First-principles data

1. Co2AlSi2 (space group P-3m1), Ir atom occupying a Co lattice site, 1 in 18: r2SCAN+rVV10 (remark: doubtful: it includes the strain energy of another functional's geometry) ΔE_sub -0.07 eV
2. Y2Ag2US6 (space group C2/m): r²SCAN unsigned on-site spin magnetic moment (U, w/ SOC) 1.78 μB, total spin moment M_spin with spin–orbit coupling (SOC) 1.89 μB per formula unit
3. La2ZnAl3 (space group P6_3/mmc): r²SCAN partial DOS of La 5d states at E_F per eV and La atom 0.64, partial DOS of La 4f states at E_F per eV and La atom 0.079, partial DOS of Zn 3d states at E_F per eV and Zn atom 0.011, partial DOS of Al 3p states at E_F per eV and Al atom 0.19
4. thallium pentaphosphide (space group Pmc2_1): HSE06+SOC conductivity-to-relaxation-time ratio (undoped, a direction, 900 K) 0.00027 ×10¹⁸ per Ω m s, intrinsic b-axis conductivity normalised by the relaxation time τ at 900 K 0.00026 ×10¹⁸ per Ω m s, intrinsic c-axis conductivity per unit relaxation time (σ_c/τ) at T = 900 K 0.00028 ×10¹⁸ per Ω m s
5. Ca3Mg2Sn4 (space group C2/m): r²SCAN heat of formation -0.57 eV per atom
6. Mn2Ge (space group P6_3/mmc): HSE (remark: doubtful; without LO-TO splitting) ω_max(Γ) 222 cm^-1
7. Sm2O2(CN2) (space group P-3m1), N vacancy, in the growth that favours it most: r2SCAN with HSE06 band edges (remark: further charges may be stable) formation energy with the Fermi level at midgap 0.95 eV
8. film of cesium tellurium bromide (111) (Fm-3m) on tellurium dioxide (110) (P4_12_12): r2SCAN+rVV10 with HSE06 band edges valence band step from TeO2 to Cs2TeBr6 0.199 eV, conduction band step from TeO2 to Cs2TeBr6 -1.49 eV
9. TiCo2Zn (space group Fm-3m), no spin: r²SCAN volumetric mass density 8.11 g/cm^3, cohesive energy 4.17 eV per atom, N(E_F) 0.138 per eV per atom
10. ScCu5 (space group P6/mmm): r²SCAN (remark: metallic, and in good metals electrons carry most of the heat) electronic heat conductivity λ_e at 300 K by the Wiedemann–Franz–Lorenz law 58 W/(m·K), ratio of bulk modulus to shear modulus 2.49, P-wave velocity V_P 5.28 km s⁻¹, shear wave velocity 2.70 km s⁻¹, mean acoustic wave velocity 3.03 km s⁻¹, Debye temperature (Θ_D) 377 K, minimum lattice thermal conductivity κ_min 1.0 W/(m·K)
11. (100) Ga5N2P2As surface (space group Imm2), 7.3 Å film: HISS calculated minimum vertical band gap 1.525 eV
12. NaLiPuBr6 (space group P-31c): r2SCAN+rVV10 volume per atom 29.7 A^3/atom
13. Ga5N3PAs (space group Imm2): HSE heat of formation -0.28 eV per atom
14. half-Heusler HfCoSb (space group F-43m), Fe on Co's site: a hydrogen-like model (on r2SCAN's band mass) (remark: a hydrogen-like estimate) acceptor ionization energy 0.03 eV, distance of the deepest charge transition level from the closer band edge 0.03 eV
15. Mg3Zn3SiO8 (space group C2/m): SevenNet-l3i5 (machine-learned potential) volume per atom 10.3 A^3/atom
16. V2Ni9Al (space group P4/mmm): r²SCAN highest spin moment in any atom-centred sphere 0.53 μB
17. MnFeRh14 (space group P4/mmm): r²SCAN calculated VBM–CBM gap 0.00 eV
18. Ba3CrO5 (space group I4/mcm), (100) surface, ending in Ba over 2 O: r2SCAN+U (remark: The ionisation energy lies outside the usual range, so it may be wrong) surface energy σ 0.74 J/m²
19. (110) Sc4O surface (space group Cmce), a half layer of O termination above 2 Sc: r²SCAN change in distance of the outermost O atoms from the slab midplane on relaxation -1.28 Å
20. HfTiNi2Ge2 (space group R3m): vdW-DF3-opt2 volume per atom 15.6 A^3/atom
21. cubic aluminum phosphide, Al vacancy: r2SCAN with HSE06 band edges (remark: further charges may be stable) number of unpaired spins in charge state +3 0.00, number of unpaired spins in charge state +1 0.00, number of unpaired spins in charge state -1 2, number of unpaired spins in charge state -2 1, number of unpaired spins in charge state -3 0.00
22. CoNiAl2 (space group I4/mmm): PET-OMat-S (machine-learned potential) lowest optical-branch frequency at the BZ center (negative for an imaginary mode) 168.8 cm^-1
23. Zn2MoO4(SeO3) (space group P2_1): r²SCAN (remark: signs depend on the cell's orientation) Pockels coefficient r32 2.12 pm/V, Pockels coefficient r43 1.06 pm/V, Pockels coefficient r52 0.94 pm/V, Pockels coefficient r41 0.75 pm/V, Pockels coefficient r12 0.64 pm/V, Pockels coefficient r63 0.57 pm/V
24. Ba4Bi2O (space group I4mm): r2SCAN and r2SCAN+rVV10 largest ω_LO among the polar modes 244 cm^-1